Calculated properties

| Compound | Space group | Method | Result |
|---|---|---|---|
| HfZrMoAu | P4mm | r²SCAN | maximum ρλ over the transport axes 10.9 ×10⁻¹⁶ Ω m² |
| Sc3Ni4Si4 | Immm | r²SCAN | maximum ρλ over the transport axes 32.7 ×10⁻¹⁶ Ω m²; transport spin polarization Pt 18 % |
| Ru5Zn2B4 | Pbam | r²SCAN | maximum ρλ over the transport axes 26.3 ×10⁻¹⁶ Ω m² |
| MoPt5 | Cmmm | r²SCAN | maximum ρλ over the transport axes 14.7 ×10⁻¹⁶ Ω m²; transport spin polarization Pt 15 % |